Simulation summary

r2SCAN with spin–orbit coupling gives ordered Mg2Sn0.5Si0.5 [R-3m, no. 166] a valence split off energy of 0.33 eV, a valence spin splitting of 0.00 meV, a valence spin splitting coefficient α of 0.00 eV Å, a conduction spin splitting of 0.00 meV and a conduction spin splitting coefficient α of 0.00 eV Å.